First-principles data

Q: What does r2SCAN+rVV10 give for Ho2CrO2S4 [P21/m]?
A: The unit cell volume (Z = 2) is 322.0 Å³.

Q: What does PBEsol give for Pt4AgPdSn2 intermetallic [R3m]?
A: The unit cell volume (hexagonal axes) is 393.9 Å³ and the number of atoms in the cell is 24.

Task: estimate the MACE-MPA-0+D3(BJ) (machine-learned potential) result for the beryllium cadmium selenide BeCdSe2 [Pna21].
Answer: unit-cell volume 352.3 Å³ and number of formula units Z 4

Q: What does r2SCAN give for Ba2HgO3 [Pnma]?
A: The cell volume V (24 atoms) is 465.4 Å³.

Task: estimate the r2SCAN+D3(BJ)-ATM+SOC result for indium monosulfide (InS) [Fm-3m].
Answer: unit cell volume 176.4 Å³, number of atoms in the cell 8 and volume per atom 22.05 Å³

Task: estimate the PBEsol result for rock salt copper(I) bromide.
Answer: volume of the conventional unit cell 146.0 Å³ and number of atoms in the cell 8

Q: What does r2SCAN give for ordered Cs0.5Rb0.5Na2As [Pmm2]?
A: The unit cell volume is 262.7 Å³ and the number of atoms in the cell is 8.

Q: What does r2SCAN+rVV10 give for the calcium hafnium nitride Ca4HfN4 [P-1]?
A: The unit cell volume (Z = 2) is 299.2 Å³.